Computed values

At the r²SCAN level, the (221) facet of scandium oxide Sc₄O in Cmce, #64 shows a surface energy γ of 1.24 J/m².
According to r2SCAN+rVV10, the (210) facet of tin telluride Sn₃Te in P4/mmm, #123 has a surface energy γ of 0.53 J/m².
At the GGA-PBEsol level, the (210) facet of A15 Nb₃Os shows a surface energy γ of 2.94 J/m².
According to r2SCAN+rVV10, the (331) surface of vacancy-ordered double perovskite Cs2TeCl6 in Fm-3m (ending in 2 Cl (out of CsCl3) over CsCl (out of CsCl3) and Te) has a surface energy γ of 0.19 J/m².
At the r2SCAN+rVV10 level, the (0001) surface of Li24B3As3(PO4)8 in P321 shows a surface energy γ of 0.11 J/m².
According to r²SCAN, the (100) facet of RbBePO₄ in Pna2₁, #33 has a surface energy γ of 0.55 J/m².
At the r2SCAN+rVV10 level, the (01-13) surface of NaPrGeTeS2 in P3m1 shows a surface energy γ of 0.49 J/m².
At the r²SCAN level, the (001) surface of ZrCo2B2 in I4/mmm (no spin) shows a surface energy γ of 2.67 J/m².
According to r2SCAN+rVV10, the (120) facet of Li₃SbSe₄ in Pmn2₁, #31 has a surface energy γ of 0.31 J/m².
At the r²SCAN level, the (101̄0) facet of intermetallic Ca₂Au₃Zn₆ in P6̄2m, #189 (13.2-Å-thick slab) shows a surface energy γ of 0.98 J/m².
At the r²SCAN level, the (100) surface of Ba2CdNbO6 in Fm-3m shows a surface energy γ of 0.91 J/m².
At the r2SCAN+rVV10 level, the (11̄0) facet of P₂Cl₄ in P1̄, #2 shows a surface energy γ of 0.11 J/m².
At the r²SCAN level, the (110) surface of OsSi2 in Cmce shows a surface energy γ of 1.68 J/m².
According to r²SCAN, the (101) facet of intermetallic AgCuGa₄ in P4/mmm, #123 (13.7-Å-thick slab) (remark: doubtful: the cells may differ in a second way, such as a distortion that only some of them made, so their differences needn't come from the stated change) has a surface energy γ of 0.84 J/m².
According to r2SCAN+SOC, the (101̄0) facet of intermetallic Y₂RuIn₃ in P6₃/mmc, #194 (10.0-Å-thick slab) (remark: doubtful: it includes the strain energy of another functional's geometry) has a surface energy γ of 1.04 J/m².
At the r²SCAN level, the (21-30) surface of Li2MgGa4 in P63/mmc shows a surface energy γ of 0.77 J/m².
According to r²SCAN, the (100) facet of lead-tin yellow type I (Pb₂SnO₄) in P4₂/mbc, #135 has a surface energy γ of 0.39 J/m².
At the r²SCAN level, the (10-10) surface of hexagonal InGaO3 in P63/mmc shows a surface energy γ of 1.16 J/m².
At the r²SCAN level, the (0001) facet of europium aluminum germanide EuAl₂Ge₂ in P3̄m1, #164 (Al termination above Ge) shows a surface energy γ of 0.90 J/m².
At the r²SCAN level, the (211) facet of NaCuBeSnS₄ in I4̄, #82 (remark: may be polar) shows a surface energy γ of 0.44 J/m².
According to r²SCAN, the (0001) facet of zirconium tantalum boride ZrTa₂B₆ in P6/mmm, #191 has a surface energy γ of 2.97 J/m².
At the r²SCAN level, the (001) facet of γ-TeO₂ (O termination above Te) shows a surface energy γ of 0.48 J/m².
At the r²SCAN level, the (010) facet of intermetallic Mn₄Ni₃Al in Imm2, #44 shows a surface energy γ of 1.89 J/m².
At the r2SCAN+SOC level, the (010) surface of SrZn2Al5 in Immm (18.3 Å film) (remark: doubtful: it includes the strain energy of another functional's geometry) shows a surface energy γ of 0.90 J/m².